Compound, Space group, Functional, Magnetocrystalline anisotropy constant [MJ/m³], Magnetocrystalline anisotropy (MCA) [meV per magnetic atom]
LiCo₂O₄, "P2/m, No. 10", r2SCAN with spin–orbit coupling, 0.21, 0.087
ThMn₂Ge₂, "I4/mmm, No. 139", r2SCAN with spin–orbit coupling, 1.99, 0.59